Simulation summary

According to DFT (r2SCAN), NdMgNi$_{4}$ (space group F$\bar{4}$3m) has a plasma frequency of 3.38 eV, a rms Fermi velocity of 3.50 ×10⁵ m/s, a resistivity times mean free path of 16.0 ×10⁻¹⁶ Ω m² and a spin polarisation of current of -31 %.

At the DFT (r2SCAN) level, Sc$_{4}$AgIn$_{3}$ (space group P4/mmm) shows a plasma frequency of 3.27 eV, a rms Fermi velocity of 3.80 ×10⁵ m/s, a resistivity times mean free path of 19.4 ×10⁻¹⁶ Ω m², a lowest plasma frequency of 3.17 eV, a highest plasma frequency of 3.32 eV and a resistivity times mean free path along best axis of 18.3 ×10⁻¹⁶ Ω m².

At the DFT (r2SCAN) level, MgRhIr$_{2}$ (space group Imm2) shows a plasma frequency of 5.59 eV, a rms Fermi velocity of 6.03 ×10⁵ m/s, a resistivity times mean free path of 10.2 ×10⁻¹⁶ Ω m², a lowest plasma frequency of 3.69 eV, a highest plasma frequency of 7.19 eV and a resistivity times mean free path along best axis of 6.54 ×10⁻¹⁶ Ω m².

At the DFT (r2SCAN) level, Sc$_{4}$IrPd$_{3}$ (space group P4/mmm) shows a plasma frequency of 5.38 eV, a rms Fermi velocity of 5.76 ×10⁵ m/s, a resistivity times mean free path of 10.6 ×10⁻¹⁶ Ω m², a lowest plasma frequency of 5.33 eV, a highest plasma frequency of 5.40 eV and a resistivity times mean free path along best axis of 10.1 ×10⁻¹⁶ Ω m².

According to r2SCAN+rVV10, Zr$_{3}$Te$_{4}$ (space group P6$_{3}$/m) has a plasma frequency of 1.64 eV, a rms Fermi velocity of 3.35 ×10⁵ m/s, a resistivity times mean free path of 68.5 ×10⁻¹⁶ Ω m², a lowest plasma frequency of 1.19 eV, a highest plasma frequency of 1.82 eV and a resistivity times mean free path along best axis of 57.7 ×10⁻¹⁶ Ω m².

According to DFT (r2SCAN), Ag$_{2}$ZnIn (space group P4mm) has a plasma frequency of 8.12 eV, a rms Fermi velocity of 13.4 ×10⁵ m/s, a resistivity times mean free path of 10.3 ×10⁻¹⁶ Ω m², a lowest plasma frequency of 7.65 eV, a highest plasma frequency of 8.34 eV and a resistivity times mean free path along best axis of 9.84 ×10⁻¹⁶ Ω m².

At the DFT (r2SCAN) level, La2Cu3Ga4Al (space group P-4m2) shows a plasma frequency of 4.71 eV, a rms Fermi velocity of 6.31 ×10⁵ m/s, a resistivity times mean free path of 15.0 ×10⁻¹⁶ Ω m², a lowest plasma frequency of 3.72 eV, a highest plasma frequency of 5.13 eV and a resistivity times mean free path along best axis of 12.5 ×10⁻¹⁶ Ω m².

At the DFT (r2SCAN) level, SrCuAgSn$_{2}$ (space group I$\bar{4}$m2) shows a plasma frequency of 5.53 eV, a rms Fermi velocity of 9.49 ×10⁵ m/s, a resistivity times mean free path of 15.5 ×10⁻¹⁶ Ω m², a lowest plasma frequency of 5.02 eV, a highest plasma frequency of 6.44 eV and a resistivity times mean free path along best axis of 12.3 ×10⁻¹⁶ Ω m².

According to DFT (r2SCAN), Ca2Zn3Ge (space group Pmc21) has a plasma frequency of 3.42 eV, a rms Fermi velocity of 5.38 ×10⁵ m/s, a resistivity times mean free path of 24.1 ×10⁻¹⁶ Ω m², a lowest plasma frequency of 2.47 eV, a highest plasma frequency of 4.34 eV and a resistivity times mean free path along best axis of 14.9 ×10⁻¹⁶ Ω m².

According to r2SCAN+rVV10, CoMnSe$_{4}$ (space group P2/m) has a plasma frequency of 3.18 eV, a rms Fermi velocity of 4.21 ×10⁵ m/s, a resistivity times mean free path of 22.1 ×10⁻¹⁶ Ω m², a lowest plasma frequency of 2.54 eV, a highest plasma frequency of 3.51 eV and a resistivity times mean free path along best axis of 18.0 ×10⁻¹⁶ Ω m².

According to DFT (r2SCAN), HfTi$_{4}$Se$_{8}$ (space group R$\bar{3}$m) has a plasma frequency of 2.18 eV, a rms Fermi velocity of 3.07 ×10⁵ m/s, a resistivity times mean free path of 35.8 ×10⁻¹⁶ Ω m², a lowest plasma frequency of 1.55 eV, a highest plasma frequency of 2.43 eV and a resistivity times mean free path along best axis of 29.2 ×10⁻¹⁶ Ω m².

According to DFT (r2SCAN), Ti$_{2}$CrCo (space group Fm$\bar{3}$m) has a plasma frequency of 4.94 eV, a rms Fermi velocity of 3.64 ×10⁵ m/s, a resistivity times mean free path of 7.69 ×10⁻¹⁶ Ω m² and a spin polarisation of current of 5 %.

At the DFT (r2SCAN) level, La$_{2}$CoAgN (space group P4/mmm) shows a plasma frequency of 3.21 eV, a rms Fermi velocity of 3.67 ×10⁵ m/s, a resistivity times mean free path of 19.0 ×10⁻¹⁶ Ω m², a lowest plasma frequency of 2.84 eV, a highest plasma frequency of 3.85 eV and a resistivity times mean free path along best axis of 12.9 ×10⁻¹⁶ Ω m².

According to r2SCAN+rVV10, PuIF (space group P4/nmm) has a plasma frequency of 1.02 eV, a rms Fermi velocity of 1.11 ×10⁵ m/s, a resistivity times mean free path of 102 ×10⁻¹⁶ Ω m², a lowest plasma frequency of 0.05 eV, a highest plasma frequency of 1.24 eV and a resistivity times mean free path along best axis of 68.8 ×10⁻¹⁶ Ω m².

At the DFT (r2SCAN) level, Na4Yb2GeP4 (space group Cc) shows a plasma frequency of 0.79 eV, a rms Fermi velocity of 1.19 ×10⁵ m/s, a resistivity times mean free path of 193 ×10⁻¹⁶ Ω m², a lowest plasma frequency of 0.57 eV, a highest plasma frequency of 0.89 eV and a resistivity times mean free path along best axis of 165 ×10⁻¹⁶ Ω m².

According to r2SCAN+U, TlPu$_{3}$Br$_{8}$ (space group R$\bar{3}$m) has a plasma frequency of 0.42 eV, a rms Fermi velocity of 0.64 ×10⁵ m/s, a resistivity times mean free path of 227 ×10⁻¹⁶ Ω m², a lowest plasma frequency of 0.02 eV, a highest plasma frequency of 0.52 eV and a resistivity times mean free path along best axis of 151 ×10⁻¹⁶ Ω m².

At the DFT (r2SCAN) level, YPt$_{2}$Zn$_{9}$ (space group I4$_{1}$/amd) shows a plasma frequency of 3.14 eV, a rms Fermi velocity of 3.75 ×10⁵ m/s, a resistivity times mean free path of 21.0 ×10⁻¹⁶ Ω m², a lowest plasma frequency of 2.78 eV, a highest plasma frequency of 3.30 eV and a resistivity times mean free path along best axis of 19.9 ×10⁻¹⁶ Ω m².

According to r2SCAN+rVV10, CrGeOS (space group Imm2) has a plasma frequency of 3.07 eV, a rms Fermi velocity of 4.10 ×10⁵ m/s, a resistivity times mean free path of 24.3 ×10⁻¹⁶ Ω m², a lowest plasma frequency of 1.14 eV, a highest plasma frequency of 4.73 eV and a resistivity times mean free path along best axis of 11.6 ×10⁻¹⁶ Ω m².

At the r2SCAN+U+rVV10 level, Cs$_{2}$CrBr$_{6}$ (space group Fm$\bar{3}$m) shows a plasma frequency of 1.26 eV, a rms Fermi velocity of 1.43 ×10⁵ m/s and a resistivity times mean free path of 47.6 ×10⁻¹⁶ Ω m².

According to DFT (r2SCAN), SrCa$_{2}$AlO (space group P4/mmm) has a plasma frequency of 3.03 eV, a rms Fermi velocity of 3.96 ×10⁵ m/s, a resistivity times mean free path of 23.8 ×10⁻¹⁶ Ω m², a lowest plasma frequency of 1.64 eV, a highest plasma frequency of 3.53 eV and a resistivity times mean free path along best axis of 17.2 ×10⁻¹⁶ Ω m².

According to DFT (r2SCAN), La$_{2}$Ir$_{3}$AuAs$_{4}$ (space group P$\bar{4}$m2) has a plasma frequency of 3.68 eV, a rms Fermi velocity of 4.40 ×10⁵ m/s, a resistivity times mean free path of 18.7 ×10⁻¹⁶ Ω m², a lowest plasma frequency of 2.88 eV, a highest plasma frequency of 4.02 eV and a resistivity times mean free path along best axis of 15.3 ×10⁻¹⁶ Ω m².

According to DFT (r2SCAN), Mg$_{3}$Rh$_{4}$Al (space group P4/mmm) has a plasma frequency of 6.11 eV, a rms Fermi velocity of 7.30 ×10⁵ m/s, a resistivity times mean free path of 9.91 ×10⁻¹⁶ Ω m², a lowest plasma frequency of 5.01 eV, a highest plasma frequency of 6.60 eV and a resistivity times mean free path along best axis of 8.45 ×10⁻¹⁶ Ω m².

At the DFT (r2SCAN) level, IrPt4Zn5 (space group P4/mmm) shows a plasma frequency of 6.57 eV, a rms Fermi velocity of 9.13 ×10⁵ m/s, a resistivity times mean free path of 11.0 ×10⁻¹⁶ Ω m², a lowest plasma frequency of 6.56 eV, a highest plasma frequency of 6.57 eV and a resistivity times mean free path along best axis of 10.9 ×10⁻¹⁶ Ω m².

At the DFT (r2SCAN) level, LaPd$_{2}$Al$_{4}$Si (space group P4/nmm) shows a plasma frequency of 4.49 eV, a rms Fermi velocity of 6.25 ×10⁵ m/s, a resistivity times mean free path of 16.1 ×10⁻¹⁶ Ω m², a lowest plasma frequency of 2.93 eV, a highest plasma frequency of 5.09 eV and a resistivity times mean free path along best axis of 12.7 ×10⁻¹⁶ Ω m².